DFT results

1. Hf4C3N (space group Pm-3m): PET-OMAD-S (machine-learned potential) coefficient of linear expansion at 300 K averaged over the three principal axes 6.305 ×10⁻⁶ K⁻¹, overall Grueneisen parameter (T = 300 K) 1.721, heat capacity at 300 K under constant pressure 154.48 J/(mol K), entropy S at T = 298.15 K 165.36 J/(mol K)